| compound | space group | method | remark | result |
|---|---|---|---|---|
| monoclinic Li6YLuBi4 | C2/m | PBEsol | - | unit-cell volume (24 atoms) 520.7 Å³; volume per atom 21.70 Å³ |
| SmCuO2 | R-3m | r2SCAN | - | cell volume (hexagonal axes, Z = 3) 197.6 Å³ |
| tetragonal FeGeF7 | P42/mmc | r²SCAN+U+rVV10 | - | unit cell volume 287.8 Å³; number of formula units Z 2 |
| orthorhombic Lu3CrPbO8 | Cmcm | PBE+U | - | volume of the unit cell (52 atoms) 712.9 Å³ |
| orthorhombic In3AsS2 | Immm | PBEsol | - | unit cell volume 262.9 Å³; number of atoms in the cell 12; volume per atom 21.91 Å³ |
| monoclinic Ni2V2O7 | C2/c | PBEsol0 | not the ground state | unit cell volume (Z = 4) 565.1 Å³ |
| triclinic Sr5I2O12 | P1 | PBE | - | unit cell volume (Z = 1) 303.1 Å³ |
| monoclinic CoGeO3 | C2/c | r²SCAN+U | - | volume of the unit cell (40 atoms) 443.6 Å³; volume per atom 11.09 Å³ |
| L10 MnGa | P4/mmm | LDA | - | unit-cell volume (2 atoms) 24.48 Å³ |
| trigonal La2Mg3N4 | P3m1 | r2SCAN | - | unit-cell volume 138.2 Å³; number of formula units Z 1 |
| rhombohedral Sc2H3Cl2 | R-3m | r²SCAN+rVV10 | - | unit cell volume (hexagonal axes) 274.1 Å³; number of formula units Z 3 |
| cubic CoCu4Sn | F-43m | MS1 | not the ground state; doubtful: the cell isn't fully relaxed | volume of the conventional unit cell (24 atoms) 315.4 Å³ |
| orthorhombic AlSi | Cmmm | r2SCAN | - | conventional cell volume (64 atoms) 1134 Å³ |
| tetragonal TiAuAl2 | P4/mmm | HSE06 | - | unit cell volume (4 atoms) 62.87 Å³ |
| Cu3ZnGa2 | P4/mmm | r2SCAN | - | conventional cell volume (Z = 1) 78.09 Å³; volume per atom 13.02 Å³ |
| NaCr3O8 | C2/m | r²SCAN+U | - | cell volume 314.6 Å³; number of formula units Z 2 |
| Ag3NbSe4 | P-43m | PBEsol | - | volume of the unit cell 225.3 Å³; number of atoms in the cell 8; volume per atom 28.16 Å³ |
| trigonal Cd3HgS3Se | P3m1 | LDA | - | unit-cell volume 202.4 Å³; number of formula units Z 1 |
| triclinic Mn12BP23 | P1 | r2SCAN | - | volume of the conventional unit cell 492.1 Å³; number of formula units Z 1; volume per atom 13.67 Å³ |
| cubic Zr3AlC | Pm-3m | MS2 | - | unit cell volume 91.52 Å³; number of formula units Z 1 |
| AgGaSn2 | P4/mmm | HSE06 | - | conventional cell volume 90.58 Å³; number of atoms in the cell 4 |
| orthorhombic Sn3ZnO4 | Pmm2 | MACE-MPA-0+D3(BJ) (machine-learned potential) | - | cell volume 143.9 Å³; number of atoms in the cell 8 |
| 3C-SiC | - | r2SCAN | - | unit cell volume 82.64 Å³; number of atoms in the cell 8; volume per atom 10.33 Å³ |
| tetragonal Y5Ru4Ni | P4/mmm | MACE-MPA-0 (machine-learned potential) | - | volume of the unit cell (10 atoms) 199.2 Å³; volume per atom 19.92 Å³ |